Calculated properties

Within r2SCAN meta-GGA, HgWO4 in C2/c (at 600 K) is found to have a frequency ω at which the normalized cumulative κL reaches 50% of 46 cm-1 and a frequency ω at which the normalized cumulative κL reaches 90% of 470 cm-1.

BaMn3P4O14 in P21/c, monoclinic (300 K) was studied in r2SCAN+U, where its frequency ω at which the normalized cumulative κL reaches 50% equals 51 cm-1 and its frequency ω at which the normalized cumulative κL reaches 90% equals 159 cm-1.

Within r2SCAN meta-GGA, CaTa2O11P2 in C2/c, monoclinic (600 K) is found to have a frequency ω at which the normalized cumulative κL reaches 50% of 60 cm-1 and a frequency ω at which the normalized cumulative κL reaches 90% of 573 cm-1.

Within r2SCAN meta-GGA, beryllium metaphosphate (BeP2O6) in P21/c, monoclinic (600 K) is found to have a frequency ω at which the normalized cumulative κL reaches 50% of 126 cm-1 and a frequency ω at which the normalized cumulative κL reaches 90% of 669 cm-1.